Computed values

Q: What does r2SCAN+U give for Pb2YNpO6 [P21/c, monoclinic]?
A: The principal EFG component Vzz at the Pb site is -14.1 ×10²¹ V/m², the EFG asymmetry parameter η at the Pb site is 0.50, the principal EFG component Vzz at the Y site is -7.26 ×10²¹ V/m² and the EFG asymmetry parameter η at the Y site is 0.91.

Task: estimate the r2SCAN result for V9Cu [Cmmm].
Answer: principal EFG component Vzz at the Cu site 2.77 ×10²¹ V/m², EFG asymmetry parameter η at the Cu site 0.93, magnitude of CQ(Cu) 14.8 MHz and max. NQR freq. (Cu) 8.38 MHz

Task: estimate the r2SCAN+rVV10 result for Ag4BeCl6 [Cc, monoclinic].
Answer: principal EFG component Vzz at the Be site 0.081 ×10²¹ V/m², EFG asymmetry parameter η at the Be site 0.62, magnitude of CQ(Be) 0.103 MHz and max. NQR freq. (Be) 0.055 MHz

Q: What does r2SCAN+rVV10 give for Ba2SiS4 [Pnma, orthorhombic]?
A: The principal EFG component Vzz at the Si site is 0.55 ×10²¹ V/m² and the EFG asymmetry parameter η at the Si site is 0.16.